Simulation summary

Ag2CdSiSe3S in Cm, no. 8, N dopant on a Se site, 4b (0.12 0.22 0.72), allowed μ_i giving the lowest defect E_form; r²SCAN+rVV10 with HSE06 band edges; defect formation energy E^f for a mid-gap Fermi level 2.63 eV
SrAlSi in P63/mmc; r2SCAN meta-GGA; number of 3p electrons per aluminum atom in filled states 2.5; occupied Al 3p band centre relative to E_F -3.18 eV; number of 3p electrons per silicon atom in filled states 3.5; occupied Si 3p band centre relative to E_F -2.97 eV
NpSeBr in Pmmn, no. 59; HSE06 hybrid DFT; computed smallest direct gap 2.38 eV
Sb2Se3 in P21/c, no. 14, temp. 300 K; r²SCAN+rVV10; upper cut-off frequency enclosing 50% of the integrated spectral thermal conductivity κ(ω) 29 cm⁻¹; upper cut-off frequency enclosing 90% of the integrated spectral thermal conductivity κ(ω) 59 cm⁻¹
SrIn2Se4 in Fddd, no. 70, In-on-Se antisite defect, 32h site at (0.02, 0.25, 0.59); DD-RSH-CAM (remark: further charges may be stable); (3+/1+) level relative to the valence band maximum 1.06 eV; (3+/1+) level's depth below the conduction band minimum 1.96 eV; (1+/0) level relative to the valence band maximum 2.25 eV; (1+/0) level's depth below the conduction band minimum 0.77 eV; (0/1-) level relative to the valence band maximum 2.48 eV; (0/1-) level's depth below the conduction band minimum 0.54 eV
Na2InAlSe4 in I-4, on the lattice of Ag2InAlSe4; PET-OMAD-S+D3(BJ) (machine-learned potential) (remark: without LO-TO splitting); ω_max(Γ) 391 cm⁻¹
SrBiCoRuO6 in Pc, no. 7; r²SCAN+U; electron effective mass m* 2.70 m_e
Zr6C5 in C2/m, no. 12, N dopant on a C site (site 1 of 3), 1/15 substitution; HSE06 hybrid DFT; near-Fermi-level density of states (DOS, window half-width ≈ 0.4 eV) 0.223 states/eV per atom